Compound; Space group; System; Functional; Remark; Result
MgSiN2(010) (Pna2_1) covered by Cr3C(011) (Pnma), lattice match 3; -; -; r²SCAN+rVV10; -; "d_min (film–substrate) 1.92 Å; dipole potential step across the interface 1.20 eV"
VMo2Si6; Immm; (310) face; r2SCAN; -; specific surface energy 2.22 J m⁻²
TaNbMn4; F-43m; -; r2SCAN; -; "log-log slope of magnetic moment versus volume 2.87; bulk modulus 111 GPa"
amorphous Ge14Te46Se40; -; -; r²SCAN+rVV10; "a learned potential made the glass; this method failed its lab check; its conductivities tend to be low"; "Allen-Feldman thermal conductivity at 300 K 0.128 W/m-K; thermal diffusivity coefficient at 300 K 0.107 mm²/s"
sodium metaborate; R-3c; 300 K; r2SCAN; -; "cubic force at classical thermal amplitudes (% of harmonic) 14; coherence contribution to lattice thermal conductivity in percent 37"
rock-salt zirconium(III) nitride; -; +2.25% [001]/[110] shear strain; r2SCAN; -; "N(E) within ~0.2 eV of EF 0.322 states/eV per atom; ⟨vF⟩ 10.34 10⁵ m/s; total energy per atom referenced to zero strain 2.127 meV per atom; shear component of the stress tensor 2.619 GPa"
MgNi2P2; I4/mmm; -; r2SCAN; -; "interband contribution to ε2 at 3 eV 16; interband contribution to ε2 at 5 eV 7.4"
Ag5Zn8; I-43m; -; r2SCAN; -; "interband contribution to ε2 at 0.5 eV 23; interband contribution to ε2 at 0.75 eV 27; interband contribution to ε2 at 1 eV 48; interband contribution to ε2 at 1.25 eV 79; interband contribution to ε2 at 1.5 eV 53; interband contribution to ε2 at 2 eV 28"
YMgZn; P-62m; -; r2SCAN; -; B0 59 GPa
Ba4InNbO8; Cmmm; -; r2SCAN; -; "n-type DOS effective mass 1.4 m_0; NC (300 K) 4.2e+19 cm^-3; energy distance from the lowest conduction band to the next 0.28 eV; mh* 2.3 m_0; density of states effective mass of holes 2.4 m_0; Nv at 300 K 9.5e+19 cm^-3"
BaCu2Si2N; I4/mmm; -; HSE06; -; lowest optical phonon frequency at Γ (imaginary shown as negative) 103.6 1/cm
SrRu2O4; Cmmm; -; r2SCAN; -; average volume per atom 14.7 Å³ per atom
Y3SeBr7; P3m1; -; r²SCAN+rVV10; -; energy offset between the first and second valence bands 0.18 eV
Sn2LaPt; Cmcm; -; PET-MAD-S 1.6 (machine-learned potential); -; B0 69 GPa
LiAlB4; P6/mmm; -; r2SCAN; -; "density ρ 2.47 g/cm3; signed distance to the hull of all other phases (positive above) 66 meV per atom; E_coh 5.13 eV per atom; D(EF) 0.19 per eV per atom"
BiSO3F; P2_1/m; -; GW (G₀W₀@HSE06); -; calculated smallest direct gap 5.808 eV
CsScGeS3; P21/m; -; r²SCAN+rVV10; -; "n-type DOS effective mass 1.2 m_0; NC (300 K) 3.2e+19 cm^-3; energy distance from the lowest conduction band to the next 0.18 eV; mh* 1.1 m_0; density of states effective mass of holes 3.0 m_0; Nv at 300 K 1.3e+20 cm^-3"
BaMg2Pb2; P4/nmm; -; r2SCAN; -; product of resistivity and electron mean free path along the least favourable axis 487 ×10⁻¹⁶ Ω m²
Er(SeO3)F; P2_1/c; 300 K; r2SCAN; -; "cutoff frequency for 50% of the phonon heat transport in 100 nm grains 57 1/cm; cutoff frequency for 90% of the phonon heat transport in 100 nm grains 212 1/cm"
AgZnAl2; R3m; -; r2SCAN; -; "interband contribution to ε2 at 3 eV 12; interband contribution to ε2 at 5 eV 2.0"
orthorhombic germanium disulphide; -; -; r²SCAN+rVV10; -; "n-type DOS effective mass 3.7 m_0; NC (300 K) 1.8e+20 cm^-3; energy distance from the lowest conduction band to the next 0.05 eV; mh* 7.9 m_0; density of states effective mass of holes 9.3 m_0; Nv at 300 K 7.1e+20 cm^-3"
monoclinic BIT; -; (010) face, top layer O, then 3 O, from the bulk band edges; r2SCAN; -; E_vac − E_CBM 3.81 eV
magnesium cobalt diphosphate; P-1; -; r²SCAN+U; -; "elastic constant C11 148 GPa; elastic constant C12 94.2 GPa; elastic constant C13 80.8 GPa; elastic constant C22 264 GPa; elastic constant C23 69.0 GPa; elastic constant C33 195 GPa"
Rb2InNp3O12; C2/m; -; r²SCAN+U; -; "energy above the hull (EAH) 51 meV per atom; density ρ 6.04 g/cm3"
LuSbCl6; C2; -; HSE06+D3; without LO-TO splitting; highest-frequency Γ mode without LO–TO splitting 263 1/cm
SrAu4Ga2Sn; R-3m; -; r2SCAN; -; Fermi-level density of states g(EF) in the presence of SOC 0.28 per eV per atom
KAgSbCl6; C2; -; r2SCAN; -; average volume per atom 30.6 Å³ per atom
MgZr4Co5; P4/mmm; -; EAM (force field); -; average volume per atom 16.3 Å³ per atom
Y2Ir3PtAl4; P-4m2; -; r2SCAN; -; E_form -1.03 eV per atom
Pu(SO4)(TeO3); P2_1/c; -; r²SCAN+rVV10; without LO-TO splitting; highest-frequency Γ mode without LO–TO splitting 1205 1/cm
Ba2YInO5; Cmc2_1; 600 K; r2SCAN; -; "lattice heat conductivity 1.4 W/m-K; isotope-pure lattice thermal conductivity (LTC) 1.4 W/m-K; polycrystalline lattice thermal conductivity (100 nm grain size) 1.3 W/m-K; phonon thermal diffusivity Dph 0.60 mm²/s; constant-volume heat capacity 2.39 MJ/(m³ K); heat-capacity-weighted anharmonic linewidth (% of frequency) 7.7"
YCrFe11; Imm2; -; r2SCAN; -; "modulus of rigidity (G) 76.4 GPa; E 193 GPa; negative ratio of transverse to axial strain 0.26; density ρ 7.23 g/cm3; bulk modulus 136 GPa; A^U 0.09"